First-principles data

At the r2SCAN level, orthorhombic Ca2LaN4V in Pmn2_1 shows an electron occupation of the 2p subshell per nitrogen atom of 4.3 and a centre of gravity of the occupied N 2p states with respect to the top of the valence band of -1.77 eV.
According to r2SCAN+rVV10, monoclinic ClCs6Ho21Te34 in C2/m has an electron occupation of the 5p subshell per cesium atom of 6.0, a centre of gravity of the occupied Cs 5p states with respect to the top of the valence band of -8.62 eV, an electron occupation of the 5d subshell per holmium atom of 1.9, an electron occupation of the 5s subshell per tellurium atom of 1.7, a centre of gravity of the occupied Te 5s states with respect to the top of the valence band of -10.51 eV and an electron occupation of the 5p subshell per tellurium atom of 4.6.
At the r2SCAN level, monoclinic La2PtSi2 in C2/m shows an electron occupation of the 5d subshell per lanthanum atom of 2.2, an E_F-referenced center of mass of the occupied La 5d partial DOS of -2.27 eV, an electron occupation of the 4f subshell per lanthanum atom of 0.2, an E_F-referenced center of mass of the occupied La 4f partial DOS of -1.80 eV, an electron occupation of the 5d subshell per platinum atom of 8.8 and an E_F-referenced center of mass of the occupied Pt 5d partial DOS of -3.99 eV.
At the r2SCAN level, tetragonal Cu3GaPd12 in P4/mmm shows an electron occupation of the 4p subshell per gallium atom of 2.0 and an E_F-referenced center of mass of the occupied Ga 4p partial DOS of -3.96 eV.
According to r2SCAN, tetragonal Ba2Ga3In4Pd in P-4m2 has an electron occupation of the 5p subshell per barium atom of 5.9, an E_F-referenced center of mass of the occupied Ba 5p partial DOS of -13.83 eV, an electron occupation of the 4d subshell per palladium atom of 9.4, an E_F-referenced center of mass of the occupied Pd 4d partial DOS of -2.71 eV, an electron occupation of the 5s subshell per indium atom of 1.1 and an E_F-referenced center of mass of the occupied In 5s partial DOS of -5.68 eV.
At the r2SCAN level, tetragonal As2InLaO8 in I-4 shows an electron occupation of the 5d subshell per lanthanum atom of 1.1, a centre of gravity of the occupied La 5d states with respect to the top of the valence band of -3.00 eV, an electron occupation of the 4f subshell per lanthanum atom of 0.2, a centre of gravity of the occupied La 4f states with respect to the top of the valence band of -1.96 eV, an electron occupation of the 5s subshell per indium atom of 0.6 and a centre of gravity of the occupied In 5s states with respect to the top of the valence band of -5.24 eV.
According to r2SCAN, tetragonal AgF3OTe in P4_2/n has an electron occupation of the 2p subshell per oxygen atom of 4.9, a centre of gravity of the occupied O 2p states with respect to the top of the valence band of -3.65 eV, an electron occupation of the 2p subshell per fluorine atom of 5.6 and a centre of gravity of the occupied F 2p states with respect to the top of the valence band of -4.38 eV.
According to r2SCAN, tetragonal MnPd9Sb2 in P4/mmm has an electron occupation of the 3d subshell per manganese atom of 5.4, an E_F-referenced center of mass of the occupied Mn 3d partial DOS of -3.03 eV, an electron occupation of the 4d subshell per palladium atom of 9.4, an E_F-referenced center of mass of the occupied Pd 4d partial DOS of -2.84 eV, an electron occupation of the 5s subshell per antimony atom of 1.6 and an E_F-referenced center of mass of the occupied Sb 5s partial DOS of -9.89 eV.